Computed values

## chalcopyrite ZnSiAs2 [I-42d]
PBEsol, with HSE06's band energies results
electron weighted mobility μ$_{w}$ (mobility × DOS mass^(3/2)): 180 cm² V⁻¹ s⁻¹
mobility of electrons parallel to the crystallographic c axis: 270 cm² V⁻¹ s⁻¹